First-principles data

Formula  Symmetry  Method  Wire-grid polarisation extinction ratio for 365 nm light [dB]  WGP transmission T (λ = 365 nm) [%]
LiIn$_{3}$AlGeSb$_{3}$  #31  Meep, on r²SCAN with the gap of HSE06  44.9  61
Ti$_{3}$Mn  #225  Meep, on r²SCAN+rVV10  43.1  62